[r2SCAN+rVV10] monoclinic ScAl3N4(010)/hexagonal WN(0001) interface, which rearranged (remark: this method missed its lab check): out-of-plane static εr of the film = 9.18